{"formula": "ScZrSe", "sg": "Cmcm", "xc": "r²SCAN", "elastic modulus c11 [GPa]": 160, "elastic modulus c12 [GPa]": 66.9, "elastic modulus c13 [GPa]": 21.4, "elastic modulus c22 [GPa]": 175, "elastic modulus c23 [GPa]": 45.4, "elastic modulus c33 [GPa]": 200}